Calculated properties

Formula	Symmetry	System	Method	Result
TaCu2AgSe4	P-42m	hydrogen interstitial defect (H_i)	r²SCAN+rVV10 with HSE06 band edges	ε(+/0) − Ev 0.82 eV; Ec − ε(+/0) 1.49 eV; ε(0/-) − Ev 1.28 eV; Ec − ε(0/-) 1.03 eV
ordered BaIn2Ga1.5Al0.5	P-4m2	-	DFT-r2SCAN	worst-axis ρ0λ 65.4 ×10⁻¹⁶ Ω m²
Fe4BaSb2O12	I4/m	-	r²SCAN+U	ΔE_hull 11 meV per atom; mass density 5.55 g cm⁻³; energy of formation including the spin-orbit interaction -1.910 eV atom⁻¹
Mg2PdIn	P4/mmm	-	DFT-r2SCAN	atomic volume 19.0 A^3/atom
La2InCuSi2	P-6m2	-	MACE-MPA-0 (machine-learned potential)	E_form -0.54 eV atom⁻¹
RhNa3H4	Cmcm	-	DFT-r2SCAN	ΔE_hull 7 meV per atom; E_coh 2.59 eV atom⁻¹; mass density 2.75 g cm⁻³
HgUBr6	P-1	-	DFT-HSE06	calculated energy band gap 2.80 eV
Zr4ReZn3	P4/mmm	-	DFT-r2SCAN	closest Zr–Re contact distance 2.83 Å; closest Zr–Zn contact distance 2.88 Å